Simulation summary

At the r²SCAN level, Zr2MgSc (space group No. 123) shows a colour CIELAB (L*) of 82, a colour CIELAB (a*) of -2, a colour CIELAB (b*) of 4 and a colour CIELAB (C*) of 4. At the r²SCAN+rVV10 level, Ti3Al(10-10)/Nb(110) shows a work of separation of 3.95 J/m², a shortest distance across of 2.57 Å and a contact potential of -0.60 eV. At the HSE06 level, Sn2MoO6 (space group P42/mnm) shows a sizes of the largest moments within atomic spheres (Mo) of 1.11 μB. According to r²SCAN, a neutral Pd-on-Sn antisite in Cu2PdSn (space group Pmn21) (32-atom cell) has a density of states within about 0.4 eV of the Fermi level of 0.356 states/eV per atom. At the r²SCAN+rVV10 level, Ir(001) on ThH2-type Pt2Si(112) shows a work of separation of 4.28 J/m², a work of adhesion (at most twice the metal's surface energy) of 4.28 J/m², a contact angle of 78 degrees and a spacing of 2.10 Å. At the SevenNet-l3i5 (machine-learned potential) level, the point defect Se_Ge (site 1 of 2) in GeS2 (space group No. 43) (1 in every 12 substituted) shows a substitution energy of 2.3 eV. At the r²SCAN level, GaPt12Hf3 (space group No. 123) shows a volume of 16 Å³/atom. According to r²SCAN, AlMnNb6 (space group No. 200) has a calculated band gap of 0.0 eV. At the r²SCAN level, AlB2-type GdB2 shows a colour CIELAB (L*) of 67, a colour CIELAB (a*) of 1, a colour CIELAB (b*) of 0.00 and a colour CIELAB (C*) of 1. At the r²SCAN level, Al2Pd4HfLa (space group No. 187) shows a plasma frequency of 4.17 eV, a rms Fermi velocity of 4.24 ×10⁵ m/s, a resistivity times mean free path of 13.6 ×10⁻¹⁶ Ω m², a lowest plasma frequency of 2.49 eV, a highest plasma frequency of 4.79 eV and a resistivity times mean free path along best axis of 10.6 ×10⁻¹⁶ Ω m². According to r²SCAN+rVV10, melt-quenched amorphous Si26.8Ti5.4Mg1.7O66.1 (remark: a learned potential made the glass) has a mean Born charge (Mg) of 2.07 e, a mean Born charge (O) of -1.71 e, a mean Born charge (Si) of 3.35 e and a mean Born charge (Ti) of 3.73 e. At the r²SCAN level, LaAl12O19 (space group P63mc) shows a percent change of axes for 1 percent of volume (a) of 0.27 and a percent change of axes for 1 percent of volume (c) of 0.46. At the r²SCAN+U level, GaMn2ZnO6 (space group No. 1) (T = 600 K) shows a frequency below which heat is carried in 100 nm grains (50%) of 84 cm-1 and a frequency below which heat is carried in 100 nm grains (90%) of 242 cm-1. At the r²SCAN level, Sr4Au3Zn (space group Pmm2) shows an elastic constant (C44) of 20.9 GPa, an elastic constant (C55) of 18.5 GPa and an elastic constant (C66) of 20.9 GPa. At the HSE06 level, F on S's site in Ag7PS6 (space group P213) (site 12b at 0.11 0.62 0.12) shows a transition level above valence band (+1/-1) of 1.52 eV and a transition level below conduction band (+1/-1) of 0.45 eV. According to HSE06+SOC, holes in InSbSe3 (space group Cmc21) has a highest power factor over relaxation time (with a coefficient of at least 100 microvolt per K, 300 K) of 7.9 ×10¹⁰ W/(m K² s).